DFT results

We ran WC on Au<sub>3</sub>VSe<sub>4</sub> in No. 215 and found that its unit cell volume is 214.3 Å³ and its number of atoms in the cell is 8. When SrAu2Ga2 in P4/nmm is calculated with GGA-PBEsol, the conventional cell volume (10 atoms) is 209.0 Å³. We ran r²SCAN on Ti<sub>2</sub>AlN in No. 194 and found that its volume of the unit cell (8 atoms) is 104.5 Å³. When In<sub>2</sub>AlGaSe<sub>6</sub> in No. 8 is calculated with MACE-MPA-0+D3(BJ) (machine-learned potential), the cell volume (20 atoms) is 485.4 Å³. We ran r²SCAN on K2YTe3 in P2/m and found that its cell volume V (Z = 2) is 461.5 Å³. When HCN in No. 44 is calculated with r2SCAN+D4, the cell volume V is 77.76 Å³, the number of atoms in the cell is 6 and the volume per atom is 12.96 Å³. We ran LDA on MgZn<sub>3</sub>S<sub>2</sub>Se<sub>2</sub> in No. 160 and found that its unit cell volume (hexagonal axes) is 506.1 Å³ and its number of formula units Z is 3. When WMo in Cmmm is calculated with LDA, the unit cell volume is 183.9 Å³ and the number of formula units Z is 6. We ran r2SCAN+U on BiFeO4 in I41md and found that its volume of the unit cell is 291.4 Å³, its number of atoms in the cell is 24 and its volume per atom is 12.14 Å³. When B1 SiC is calculated with GGA-PBEsol, the unit-cell volume (8 atoms) is 65.64 Å³. We ran LDA on Hf<sub>2</sub>CAl in No. 160 and found that its cell volume V (hexagonal axes) is 191.6 Å³ and its number of atoms in the cell is 12. We ran r²SCAN on TiFe31Pd32 in I4/mmm and found that its unit-cell volume is 1759 Å³, its number of formula units Z is 2 and its volume per atom is 13.74 Å³.